Al2Sc2InGa2N7 (space group Imm2); PET-OMAD-S (machine-learned potential); cell volume (Z = 2) 284.4 Å³; volume per atom 10.16 Å³
SnGe6C (space group P3m1); LDA; cell volume (8 atoms) 166.3 Å³; volume per atom 20.78 Å³
RbNa2H3 (space group Immm); r2SCAN; cell volume 220.1 Å³; number of formula units Z 2
GeBiInSe4 (space group I-4m2); PET-OMAD-S (machine-learned potential); cell volume (Z = 2) 352.2 Å³; volume per atom 25.16 Å³
CaZn2AlSn (space group F222); HSE06; cell volume (20 atoms) 425.7 Å³
Cs2CuAsCl6 (space group Fm-3m); PBEsol; cell volume (40 atoms) 1027 Å³
Y4In2N (space group I4/mmm); r2SCAN+rVV10; cell volume (14 atoms) 351.8 Å³
In2C (space group I-4m2); r2SCAN; cell volume (Z = 2) 143.0 Å³; volume per atom 23.83 Å³